First-principles data

Compound, Space group, Theory, Remark, Result
Y2V2O3S2, I4/mmm, r2SCANh, -, unit cell volume (Z = 2) 266.0 Å³
HfTe2, P63mc, optPBE-vdW, -, unit cell volume 195.3 Å³; number of formula units Z 2; volume per atom 32.55 Å³
chalcopyrite AgGaSe2, I-42d, optB86b-vdW, -, volume of the unit cell 400.1 Å³; number of formula units Z 4
TaNbRu2, P4/mmm, PET-MAD-S 1.6 (machine-learned potential), -, cell volume V 63.65 Å³; number of formula units Z 1
BaCaTi2O6, P4/mmm, DFT (PBEsol), -, unit cell volume 120.0 Å³; number of formula units Z 1
Bi2RuFeO6, C2/m, SevenNet-l3i5 (machine-learned potential), -, unit-cell volume (Z = 2) 259.2 Å³
K4TeSe, P4/mmm, PET-OMAD-S (machine-learned potential), -, volume of the conventional unit cell (6 atoms) 241.9 Å³; volume per atom 40.31 Å³
TiNb2CN2, P-6m2, r2SCAN meta-GGA, -, unit cell volume (6 atoms) 64.31 Å³; volume per atom 10.72 Å³
Ta3N2, I4/mmm, r2SCAN meta-GGA, -, conventional cell volume 121.5 Å³; number of formula units Z 2
Y4AsS3, I4/mmm, r2SCAN meta-GGA, -, volume of the unit cell 352.5 Å³; number of formula units Z 2
Fe2SiO4, Pnma, PBE+D3, D3 may have made this false, unit cell volume (Z = 4) 304.6 Å³
LaAgO2, R-3m, PET-OMAD-S (machine-learned potential), -, "unit cell volume (hexagonal axes, Z = 3) 226.5 Å³"
Ag2Ga2TeS3, C2, DFT (PBEsol), -, cell volume 369.9 Å³; number of atoms in the cell 16
Pd2Co2Ni2Si3, Amm2, SOGGA, -, unit cell volume 210.4 Å³; number of formula units Z 2
Cs2Rb2NiPdSe4, Pmm2, HSE06 hybrid DFT, -, cell volume (10 atoms) 307.0 Å³; volume per atom 30.70 Å³
ErPbH, P4/nmm, r2SCAN+rVV10, -, volume of the unit cell 112.3 Å³; number of formula units Z 2
LaCoSi, P4/nmm, DFT-LDA, -, cell volume (6 atoms) 110.9 Å³; volume per atom 18.48 Å³
Cu2BiAlSe4, I-42m, r2SCAN meta-GGA, -, cell volume 391.6 Å³; number of atoms in the cell 16; volume per atom 24.48 Å³
Zr5Co2Bi2, Cmce, r2SCAN meta-GGA, -, unit-cell volume (36 atoms) 783.7 Å³
LuZnPO, R-3m, DFT (PBEsol), -, "unit cell volume (hexagonal axes, Z = 6) 369.8 Å³"
CaSnSi2O7, C2, rigid-ion Morse (force field), -, unit-cell volume (22 atoms) 270.0 Å³
(C4H8Se2)(C2I2), C2/m, r2SCAN+D4, -, unit cell volume (36 atoms) 574.6 Å³; volume per atom 15.96 Å³
HfZrTi2S8, P2, WC, -, conventional cell volume 239.4 Å³; number of formula units Z 1
Tb2Ni3Si10, Cmmm, r2SCAN meta-GGA, -, unit cell volume 472.5 Å³; number of formula units Z 2